Tl<sub>2</sub>LiAlH<sub>6</sub> [Fm-3m]
functional: HSE
conventional cell volume (Z = 4): 492.1 Å³
volume per atom: 12.30 Å³

Mg<sub>4</sub>HgSe<sub>5</sub> [R3m]
functional: r2SCAN+rVV10
conventional cell volume (hexagonal axes): 798.9 Å³
number of formula units Z: 3

B2 RhAl [Pm-3m]
functional: vdW-DF-C09
conventional cell volume (2 atoms): 26.69 Å³
volume per atom: 13.34 Å³

Cu3Au-type PaIr<sub>3</sub>
functional: GGA-PBEsol
conventional cell volume: 65.80 Å³
number of formula units Z: 1